DFT results

BaMgAu2Ga2 [P-3m1] was studied in r2SCAN meta-GGA (remark: metallic, and in good metals electrons carry most of the heat), where its Wiedemann–Franz estimate of κ_e at T = 300 K equals 36 W m-1 K-1, its Pugh's ratio B/G equals 2.16, its longitudinal acoustic velocity equals 3.57 km/s, its speed of sound (transverse waves) equals 1.91 km/s, its Debye velocity equals 2.14 km/s, its Debye temperature T_D equals 224 K and its minimum lattice thermal conductivity equals 0.51 W m-1 K-1.
Within r2SCAN meta-GGA, Hf₄C₂AsSe [P6̄m2, hexagonal] (remark: metallic, and in good metals electrons carry most of the heat) is found to have a Wiedemann–Franz estimate of κ_e at T = 300 K of 27 W m-1 K-1, a Pugh's ratio B/G of 1.45, a longitudinal acoustic velocity of 5.36 km/s, a speed of sound (transverse waves) of 3.21 km/s, a Debye velocity of 3.55 km/s, a Debye temperature T_D of 421 K and a minimum lattice thermal conductivity of 1.0 W m-1 K-1.